Calculated properties

monoclinic Sc4Bi2AsTe (No. 10) by r2SCAN+rVV10 => distance to the convex hull 65 meV atom⁻¹, cohesive energy of the solid 4.59 eV/atom, electronic density of states at the Fermi level N(EF) 0.33 per eV per atom, unrenormalized Sommerfeld coefficient γ0 6.16 mJ/(mol K²), density 6.75 g/cm³, SOC-corrected formation energy -1.141 eV/atom